First-principles data

Calculations on tetragonal Rb₂SnTe₅ in I4/mcm with r2SCAN+rVV10 yield a volume of the conventional unit cell (Z = 4) of 1168 Å³.